{"formula": "W2NiAl3", "sg": "No. 166", "case": "-3% uniaxial deformation along [0001]", "xc": "HSE06", "density of states within about 0.2 eV of the Fermi energy [states/eV per atom]": 0.277, "ΔE vs. the undeformed cell [meV per atom]": 17.84, "longitudinal stress in uniaxial tension (+) or compression (−) [GPa]": -14.35}
{"formula": "RuB", "sg": "No. 71", "xc": "LDA", "density of states within about 0.2 eV of the Fermi energy [states/eV per atom]": 0.310, "mean Fermi speed [10⁵ m/s]": 6.147}